DFT results

## cubic V3TiN4 [Pm-3m]
DFT-r2SCAN results
energy of formation: -1.4 eV per atom

## LiCa2InO4 [P2/m]
DFT-r2SCAN results
energy of formation: -2.5 eV per atom

## orthorhombic NiLu2O4 [Pbam]
r2SCAN+U results
energy of formation: -3.0 eV per atom

## tetragonal BiGa2Zn2 [I4/mmm]
DFT-r2SCAN results
energy of formation: 0.1 eV per atom